Computed values

[r2SCAN+rVV10] alpha-NaFeO2-type SrHfN2 (space group R-3m): conventional cell volume (hexagonal axes) = 169.8 Å³, number of formula units Z = 3
[DFT-r2SCAN] LaY2Mg3Pt3 (space group Amm2): conventional cell volume = 395.5 Å³, number of atoms in the cell = 18
[HSEsol+SOC] ScAuGaAl4 (space group P4/mmm): conventional cell volume = 121.5 Å³, number of formula units Z = 1, volume per atom = 17.36 Å³
[DFT-r2SCAN] Pb2MgSe2Te (space group P-3m1): conventional cell volume = 168.7 Å³, number of atoms in the cell = 6
[PET-OMAD-S (machine-learned potential)] W3Mo2 (space group C2/m): conventional cell volume = 155.7 Å³, number of formula units Z = 2
[SevenNet-0 (machine-learned potential)] Cd2SeTe (space group Pmn2_1): conventional cell volume = 264.4 Å³, number of formula units Z = 2
[MS-B86bl] Y3IrZn2 (space group P4/mmm): conventional cell volume = 131.4 Å³, number of formula units Z = 1
[DFT-r2SCAN] K3Pb2F11 (space group I4/mmm): conventional cell volume (32 atoms) = 597.1 Å³